First-principles data

With r2SCAN+rVV10, we obtain for the zirconium trisulfide/tungsten diselenide vdW heterojunction an interlayer binding energy of 17.28 meV Å⁻², an interfacial distance of 3.479 Å and an interface dipole Δ of 0.01 eV. With r2SCAN+rVV10 with HSE06 band edges, we obtain for Cl_O in F2 O3 Te2 in P-1 (Wyckoff 2i, x = 0.01, y = 0.87, z = 0.7, growth conditions giving the defect its lowest formation energy) (remark: further charges may be stable) a formation energy with the Fermi level at midgap of 1.17 eV. With HSE06, we obtain for O vacancy in monoclinic LaTaO4 in P21/c (site 4e at 0.16 -0.01 0.14) (remark: further charges may be stable) an ε(+2/+1) − Ev of 4.06 eV, an Ec − ε(+2/+1) of 0.96 eV, an ε(+1/0) − Ev of 4.30 eV and an Ec − ε(+1/0) of 0.72 eV. With HSE06, we obtain for Ge1 K2 Mg1 S4 in I-42m a computed bandgap energy of 4.18 eV. With GGA-PBEsol, we obtain for C12 Y1 in Fm-3m a DOS near EF (about ±0.4 eV) of 0.296 states/eV per atom. With r²SCAN, we obtain for Co1 La8 Rh3 in R-3m a ρλ along the worst axis of 27.5 ×10⁻¹⁶ Ω m². With HISS+SOC, we obtain for inverse perovskite Sc3AlN a DOS near EF (about ±0.4 eV) of 0.368 states/eV per atom. With r²SCAN, we obtain for In5 Ni1 Rh4 in P4/mmm a principal EFG component Vzz at the Ni site of -1.41 ×10²¹ V/m², an EFG asymmetry parameter η at the Ni site of 0.00, an absolute value of the nuclear quadrupole coupling constant of nickel of 5.54 MHz and a maximum nickel nuclear quadrupole resonance (NQR) frequency of 2.77 MHz. With r2SCAN+U+rVV10, we obtain for Cr1 F8 Hg2 in C2/m a nearest-neighbour Cr–F distance of 1.81 Å and a nearest-neighbour Hg–F distance of 2.19 Å. With r²SCAN, we obtain for In1 Ni2 Te1 in Pbcm a colour parameter L* of 78, an a* (CIELAB colour) of 0.00, a b* coordinate in CIELAB colour space of 5 and a CIELAB chroma C* of 5. Calculations on Al_Be in Be1 Se2 Zn1 in I-42d with r2SCAN with HSE06 band edges yield an ε(+1/-1) − Ev of 3.10 eV and an Ec − ε(+1/-1) of 0.51 eV. With r2SCAN+rVV10, we obtain for Br8 Hg2 K1 Se1 in P-1 a conduction-band effective mass of 3.40 mₑ. With r2SCAN with HSE06 band edges, we obtain for Sb on O's site in Sr3SbBO3 in P63/mmc a ZPL for capture of a valence-band hole (initial charge state -1) of 1.92 eV, a lattice relaxation energy for hole capture by the -1 charge state of 0.50 eV, an avg. phonon energy (h⁺ capture at q = -1) of 35 meV, a S (Huang–Rhys, lower bound) for h⁺ capture at q = -1 of 14.4, a crossing-point barrier for nonradiative multiphonon hole capture by the center in charge state -1 of 1.01 eV and an emission peak energy for radiative hole capture in charge state -1 of 1.42 eV. Calculations on LaInC in P4/nmm with rMS-RPBEl yield an E_form of 0.32 eV/atom. Calculations on the (10-14) surface of B4 Hf3 N1 in P63/mmc with r²SCAN yield a workfunction of 3.89 eV. With r²SCAN, we obtain for Ca2MgAl in Fm-3m an absorption cross section per unit volume of a small sphere in water from 400 to 700 nm of 21 μm²/μm³ and an absorption cross section per unit volume of a small sphere in water from 700 to 1350 nm of 8.6 μm²/μm³. Calculations on Ba2Ir2GaSn3 in Cm with r²SCAN yield an absorption cross section per unit volume of a small sphere in water from 400 to 700 nm of 20 μm²/μm³ and an absorption cross section per unit volume of a small sphere in water from 700 to 1350 nm of 7.6 μm²/μm³. Calculations on the (211) surface of Ni3Si (trinickel silicide) in Pm-3m (ISPIN = 1) with r²SCAN yield a workfunction of 4.79 eV. Calculations on the 119Sn Mössbauer spectrum of In3 Ni5 Sn2 in Cmcm with r²SCAN yield a site-averaged isomer shift δIS (CaSnO3 or SnO2 reference) of 1.58 mm/s. With r2SCAN+rVV10 with HSE06 band edges, we obtain for Te_Hg in ordered Hg0.5Cd0.5Te in Pmn21 (in the growth regime where the defect forms most readily) a formation energy with the Fermi level at midgap of 1.19 eV. With r²SCAN, we obtain for the (103) surface of Mg1 Mn2 O2 P2 Sr2 in I4/mmm a specific surface energy of 1.00 J/m^2. With r²SCAN, we obtain for Fe14 Ge1 Ir1 in Cmmm an intraband plasma frequency of 4.05 eV, an rms band velocity at the Fermi level of 3.62 ×10⁵ m/s, a product of electrical resistivity ρ and carrier mean free path λ of 14.0 ×10⁻¹⁶ Ω m², a lowest Drude plasma frequency of 3.71 eV, a ħω_p (max) of 4.59 eV and a ρλ along the most favorable axis of 11.0 ×10⁻¹⁶ Ω m². With optB86b-vdW, we obtain for delafossite palladium cobaltate an E_form of -1.00 eV/atom. Calculations on Li2AlGaSe2Te2 in P1 with PET-OMAD-S (machine-learned potential) yield a V/N of 25.9 Å^3/atom. Calculations on La2WO6 in Pmn21 with r²SCAN yield a density of 6.82 g/cm³, an energy relative to competing phases of 7 meV/atom and a cohesive energy per atom of 6.92 eV/atom. With r²SCAN, we obtain for Cu4 Mn1 Zn3 in R-3m a bulk modulus of 128 GPa. Calculations on a sheet of SnSSe in C2/c (1 layer) with mBEEF (remark: doubtful: it includes the strain energy of another functional's geometry) yield an E_form of -0.36 eV/atom. Calculations on Bi4Te3Se3 in R3m with r2SCAN+rVV10 yield a nearest-neighbour Bi–Se distance of 2.88 Å and a nearest-neighbour Bi–Te distance of 3.03 Å. Calculations on boron arsenide (001) covered by palladium silicide with r²SCAN yield an energy per unit interface area of 0.823 J/m^2. Calculations on V_P in Be1 P2 Sn1 in I-42d with r2SCAN with HSE06 band edges yield a ZPL (e⁻ capture at q = +1) of 0.97 eV, a Franck–Condon shift for electron capture at charge +1 of 0.21 eV, an average phonon energy for electron capture in charge state +1 of 30 meV, a lower bound on the HR factor for electron capture at charge +1 of 6.9, a classical barrier for nonradiative electron capture in the +1 charge state of 0.70 eV and a vertical emission energy for radiative electron capture by the +1 state of 0.76 eV. Calculations on CaCeReH6 in F-43m with r²SCAN yield a net magnetization of 0.11 μB per atom. Calculations on holes in B2 Ca1 O13 S3 in P21/m with HSE06 + spin-orbit coupling (remark: The holes are so heavy that they may hop rather than move in bands, which the calculation assumes) yield a peak relaxation-time-normalized power factor at 300 K of 7.9 ×10¹⁰ W/(m K² s).